At the r²SCAN+rVV10 level, TlIn2UBr8 (P2/m) shows an E_hull of 139 meV per atom, a cohesive energy of the solid of 3.21 eV atom⁻¹, an electronic density of states at the Fermi level N(E_F) of 0.40 per eV per atom, a Sommerfeld constant without mass enhancement of 11.4 mJ/(mol K²), a crystal density of 5.00 g/cm3 and a formation energy per atom including spin-orbit coupling of -1.065 eV atom⁻¹.